DFT results

Task: estimate the r²SCAN+U result for the (101) surface of Ca6MoO8 (I4/mmm) (ending in half a plane of Ca over O, from the bulk band edges).
Answer: conduction band minimum below the vacuum level 1.82 eV

Task: estimate the HSE06 result for the Mg2V3O8 (100) surface (C2/m, monoclinic) (top layer Mg, then 2 O, from the bulk band edges).
Answer: conduction band minimum below the vacuum level 3.00 eV